r²SCAN gives BaSi<sub>6</sub>ON<sub>8</sub> (space group Imm2) an average volume per atom of 11.9 Å^3/atom.
r²SCAN gives Zr<sub>2</sub>NaTe<sub>3</sub> (space group R3m) a mass density of 6.15 g cm⁻³, a signed distance to the hull of all other phases (positive above) of 19 meV/atom, a cohesive energy of the solid of 4.28 eV per atom and a DOS at E<sub>F</sub> of 0.61 per eV per atom.